HfZrCo4Si2 (P-1) | DFT (r2SCAN) | unit cell volume: 216.0 Å³ | number of atoms in the cell: 16 | volume per atom: 13.50 Å³
Nb$_3$Co$_2$RuSi$_3$ (Amm2, orthorhombic) | DFT (r2SCAN) | unit cell volume (Z = 2): 248.0 Å³